r²SCAN + spin-orbit coupling predicts that cubic double perovskite strontium aluminum niobate has a conduction spin splitting coefficient α of 0.00 eV Å.